[DFT-PBE] CuMg₄O₅ [R3̄m]: unit cell volume (hexagonal axes, 30 atoms) = 290.0 Å³, volume per atom = 9.665 Å³
[DFT (r2SCAN)] Sn₅Si₂C [Cmm2]: unit cell volume = 407.9 Å³, number of formula units Z = 2, volume per atom = 25.49 Å³
[EAM (force field)] Ag₃Ti₄ [I4/mmm]: unit cell volume (Z = 2) = 249.0 Å³
[DFT (r2SCAN)] Al₂InAs₃ [P3m1]: unit cell volume (Z = 1) = 147.8 Å³
[MACE-MPA-0 (machine-learned potential)] AlRe₂ [I4/mmm]: unit cell volume (6 atoms) = 85.61 Å³
[r2SCAN+rVV10] SnCu₂Rb₂Te₄ [Ibam]: unit cell volume (36 atoms) = 1159 Å³, volume per atom = 32.19 Å³
[r2SCAN+U+rVV10] SnMn₃Cl₈ [R3̄m]: unit cell volume (hexagonal axes) = 886.0 Å³, number of atoms in the cell = 36
[PET-OMAD-S (machine-learned potential)] Zn₂MgO₃ [Imm2]: unit cell volume = 142.1 Å³, number of formula units Z = 2
[DFT (r2SCAN)] VRu₂Ge [Fm3̄m]: unit cell volume (Z = 4) = 214.1 Å³
[DFT (r2SCAN)] Ni₉NdCe₂ [R3̄m]: unit cell volume (hexagonal axes, 36 atoms) = 514.8 Å³
[HSEsol] LiO₈ [F222]: unit cell volume (Z = 4) = 357.6 Å³
[DFT-PBE] Ga₅P₂As₂Sb [I4̄m2]: unit cell volume = 477.4 Å³, number of formula units Z = 2, volume per atom = 23.87 Å³
[DFT (r2SCAN)] Ni9In2GaN3 [P-3m1]: unit cell volume (15 atoms) = 166.0 Å³, volume per atom = 11.07 Å³
[r2SCAN+rVV10] Zr₂PbCaO₆ [Pmm2]: unit cell volume = 142.4 Å³, number of atoms in the cell = 10
[DFT-PBEsol] Ba2SrIn2P4 [C2/m]: unit cell volume (18 atoms) = 488.5 Å³
[DFT-PBE] In₃B₂PSb₄ [R3m]: unit cell volume (hexagonal axes) = 804.5 Å³, number of formula units Z = 3, volume per atom = 26.82 Å³